Calculated properties

## tetragonal In₂Pd₉Ti in P4/mmm, tetragonal
DFT-r2SCAN results
lightness in the CIE L*a*b* color space: 86
redness (a*): -1
CIE 1976 b* coordinate: 8
C* value in CIELAB color space: 8

## tetragonal Ca₂Cu₃Ga₄Si in P-4m2, tetragonal
DFT-r2SCAN results
lightness in the CIE L*a*b* color space: 77
redness (a*): 2
CIE 1976 b* coordinate: -2
C* value in CIELAB color space: 3